1. La2MgGa4Al3 in P-4m2: r2SCAN electrons per atom (filled shells, Ga 4p) 2.4, band centre from the Fermi level (filled shells, Ga 4p) -3.06 eV, electrons per atom (filled shells, Al 3p) 2.1, band centre from the Fermi level (filled shells, Al 3p) -3.82 eV
2. TiPd3Sn in Cmcm: r2SCAN electrons per atom (filled shells, Ti 3d) 2.7, band centre from the Fermi level (filled shells, Ti 3d) -2.17 eV, electrons per atom (filled shells, Pd 4d) 9.3, band centre from the Fermi level (filled shells, Pd 4d) -3.42 eV, electrons per atom (filled shells, Sn 5s) 1.3, band centre from the Fermi level (filled shells, Sn 5s) -8.43 eV
3. IrPdAs in P4/nmm: r2SCAN electrons per atom (filled shells, As 4p) 3.3, band centre from the Fermi level (filled shells, As 4p) -5.54 eV
4. Sr2PbCdCl8 in P2/m: r2SCAN+rVV10 electrons per atom (filled shells, Pb 6s) 2.0, band centre from the valence band top (filled shells, Pb 6s) -5.70 eV, electrons per atom (filled shells, Pb 6p) 1.2, electrons per atom (filled shells, Cd 4d) 10, band centre from the valence band top (filled shells, Cd 4d) -6.83 eV, electrons per atom (filled shells, Cl 3p) 5.7
5. LaY2AlO in P4/mmm: r2SCAN electrons per atom (filled shells, Al 3p) 2.3, band centre from the Fermi level (filled shells, Al 3p) -1.76 eV, electrons per atom (filled shells, O 2p) 4.8, band centre from the Fermi level (filled shells, O 2p) -6.19 eV
6. Ca6Ag2P in P21/c: r2SCAN electrons per atom (filled shells, Ag 4d) 9.9, band centre from the Fermi level (filled shells, Ag 4d) -4.98 eV, electrons per atom (filled shells, P 3p) 5.0, band centre from the Fermi level (filled shells, P 3p) -2.52 eV
7. cubic perovskite SRO: r2SCAN electrons per atom (filled shells, Ru 4d) 5.9, band centre from the Fermi level (filled shells, Ru 4d) -4.35 eV, electrons per atom (filled shells, O 2p) 5.0, band centre from the Fermi level (filled shells, O 2p) -4.60 eV
8. EuGa2As2O7 in R32: r2SCAN electrons per atom (filled shells, Ga 4p) 0.8, band centre from the valence band top (filled shells, Ga 4p) -7.34 eV, electrons per atom (filled shells, As 4s) 1.3, band centre from the valence band top (filled shells, As 4s) -10.40 eV, electrons per atom (filled shells, As 4p) 1.7, band centre from the valence band top (filled shells, As 4p) -7.23 eV
9. C14H26CdN2O14S2 in P-1: r2SCAN+rVV10 electrons per atom (filled shells, C 2p) 2.9, band centre from the valence band top (filled shells, C 2p) -4.69 eV, electrons per atom (filled shells, O 2p) 5.0, band centre from the valence band top (filled shells, O 2p) -3.96 eV, electrons per atom (filled shells, S 3p) 1.5, band centre from the valence band top (filled shells, S 3p) -7.05 eV
10. Cs2NaAsO4 in P21/m: r2SCAN electrons per atom (filled shells, O 2p) 5.1, band centre from the valence band top (filled shells, O 2p) -1.41 eV
11. Sr-åkermanite (strontium magnesium disilicate) in P-421m: r2SCAN electrons per atom (filled shells, Si 3p) 0.9, band centre from the valence band top (filled shells, Si 3p) -3.39 eV, electrons per atom (filled shells, O 2p) 5.3, band centre from the valence band top (filled shells, O 2p) -1.86 eV
12. Ba3Nb2O7 in Cmmm: r2SCAN+rVV10 electrons per atom (filled shells, Ba 5p) 5.9, band centre from the Fermi level (filled shells, Ba 5p) -14.43 eV, electrons per atom (filled shells, Nb 4d) 2.9, band centre from the Fermi level (filled shells, Nb 4d) -5.20 eV, electrons per atom (filled shells, O 2p) 5.0, band centre from the Fermi level (filled shells, O 2p) -5.56 eV
13. Ba2AlSnTe5 in Cmc21: r2SCAN+rVV10 electrons per atom (filled shells, Te 5s) 1.8, band centre from the Fermi level (filled shells, Te 5s) -10.67 eV, electrons per atom (filled shells, Te 5p) 4.8, band centre from the Fermi level (filled shells, Te 5p) -2.03 eV
14. NbNi2TeSe2 in P21/m: r2SCAN+rVV10 electrons per atom (filled shells, Te 5p) 4.2, band centre from the Fermi level (filled shells, Te 5p) -3.29 eV, electrons per atom (filled shells, Se 4p) 4.4, band centre from the Fermi level (filled shells, Se 4p) -3.98 eV
15. CrMnFeGe in Imm2: r2SCAN electrons per atom (filled shells, Ge 4s) 1.4, band centre from the Fermi level (filled shells, Ge 4s) -9.87 eV, electrons per atom (filled shells, Ge 4p) 3.4, band centre from the Fermi level (filled shells, Ge 4p) -4.18 eV
16. SrCuF4 in Cmc21: r2SCAN+U electrons per atom (filled shells, Cu 3d) 9.1, band centre from the valence band top (filled shells, Cu 3d) -2.92 eV, electrons per atom (filled shells, F 2p) 5.8, band centre from the valence band top (filled shells, F 2p) -2.90 eV
17. SrNiPN in P4/nmm: r2SCAN electrons per atom (filled shells, Ni 3d) 8.9, band centre from the Fermi level (filled shells, Ni 3d) -2.56 eV, electrons per atom (filled shells, P 3p) 3.3, band centre from the Fermi level (filled shells, P 3p) -5.19 eV, electrons per atom (filled shells, N 2p) 4.4, band centre from the Fermi level (filled shells, N 2p) -3.51 eV
18. Ba2NbN3 in Cmce: r2SCAN electrons per atom (filled shells, Ba 5p) 5.9, band centre from the valence band top (filled shells, Ba 5p) -11.99 eV, electrons per atom (filled shells, Nb 4d) 3.3, band centre from the valence band top (filled shells, Nb 4d) -2.54 eV, electrons per atom (filled shells, N 2p) 4.4, band centre from the valence band top (filled shells, N 2p) -1.43 eV
19. SnVF2 in C2/m: r2SCAN+U+rVV10 electrons per atom (filled shells, F 2p) 5.6, band centre from the Fermi level (filled shells, F 2p) -7.57 eV
20. cesium magnesium hexacyanoferrate(II) in Fm-3m: r2SCAN electrons per atom (filled shells, N 2p) 3.8, band centre from the valence band top (filled shells, N 2p) -3.64 eV
21. Ti6BeSb2 in P-62m: r2SCAN electrons per atom (filled shells, Ti 3d) 2.9, band centre from the Fermi level (filled shells, Ti 3d) -1.28 eV, electrons per atom (filled shells, Sb 5s) 1.5, band centre from the Fermi level (filled shells, Sb 5s) -10.39 eV, electrons per atom (filled shells, Sb 5p) 3.8, band centre from the Fermi level (filled shells, Sb 5p) -3.74 eV
22. HoFe5P3 in Pnma: r2SCAN electrons per atom (filled shells, Ho 5d) 2.6, electrons per atom (filled shells, Fe 3d) 6.8, band centre from the Fermi level (filled shells, Fe 3d) -3.03 eV, electrons per atom (filled shells, P 3p) 3.9, band centre from the Fermi level (filled shells, P 3p) -5.17 eV
23. Bi2PdO4 in Pbca: r2SCAN electrons per atom (filled shells, O 2p) 5.0, band centre from the valence band top (filled shells, O 2p) -3.58 eV
24. LiAg2MnCl6 in P1: r2SCAN+U electrons per atom (filled shells, Ag 4d) 9.7, band centre from the valence band top (filled shells, Ag 4d) -2.38 eV, electrons per atom (filled shells, Mn 3d) 5.2, band centre from the valence band top (filled shells, Mn 3d) -3.03 eV, electrons per atom (filled shells, Cl 3p) 5.6, band centre from the valence band top (filled shells, Cl 3p) -2.54 eV
25. Zr5CuZn4 in P4/mmm: r2SCAN electrons per atom (filled shells, Zr 4d) 3.5, band centre from the Fermi level (filled shells, Zr 4d) -1.69 eV, electrons per atom (filled shells, Cu 3d) 9.6, band centre from the Fermi level (filled shells, Cu 3d) -3.16 eV, electrons per atom (filled shells, Zn 3d) 9.9, band centre from the Fermi level (filled shells, Zn 3d) -7.25 eV
26. Pd16S7 in I-43m: r2SCAN electrons per atom (filled shells, Pd 4d) 9.2, band centre from the Fermi level (filled shells, Pd 4d) -2.60 eV, electrons per atom (filled shells, S 3p) 4.4, band centre from the Fermi level (filled shells, S 3p) -4.84 eV
27. C2H6MnO6 in P21/c: r2SCAN+U+rVV10 electrons per atom (filled shells, O 2p) 4.9, band centre from the valence band top (filled shells, O 2p) -4.63 eV
28. Ba3Ag4Zn2 in C2/m: r2SCAN electrons per atom (filled shells, Ba 5p) 6.0, band centre from the Fermi level (filled shells, Ba 5p) -14.17 eV, electrons per atom (filled shells, Ag 4d) 9.9, band centre from the Fermi level (filled shells, Ag 4d) -5.03 eV, electrons per atom (filled shells, Zn 3d) 10, band centre from the Fermi level (filled shells, Zn 3d) -7.55 eV
29. LaPtP in P-6m2: r2SCAN electrons per atom (filled shells, P 3p) 3.7, band centre from the Fermi level (filled shells, P 3p) -3.71 eV
30. Li2RaMnV2O8 in P-3: r2SCAN+U electrons per atom (filled shells, Mn 3d) 5.1, band centre from the valence band top (filled shells, Mn 3d) -2.11 eV, electrons per atom (filled shells, V 3d) 3.0, band centre from the valence band top (filled shells, V 3d) -4.14 eV, electrons per atom (filled shells, O 2p) 5.0, band centre from the valence band top (filled shells, O 2p) -3.19 eV
31. Tl2PdPt3S6 in P-3m1: r2SCAN electrons per atom (filled shells, Tl 6s) 1.9, band centre from the valence band top (filled shells, Tl 6s) -4.96 eV, electrons per atom (filled shells, Tl 6p) 1.0, electrons per atom (filled shells, Pd 4d) 8.6, band centre from the valence band top (filled shells, Pd 4d) -3.91 eV, electrons per atom (filled shells, Pt 5d) 8.6
32. Sr3Zn2Ga9 in Immm: r2SCAN electrons per atom (filled shells, Zn 3d) 10, band centre from the Fermi level (filled shells, Zn 3d) -7.70 eV, electrons per atom (filled shells, Ga 4s) 1.2, band centre from the Fermi level (filled shells, Ga 4s) -6.39 eV, electrons per atom (filled shells, Ga 4p) 2.4, band centre from the Fermi level (filled shells, Ga 4p) -3.10 eV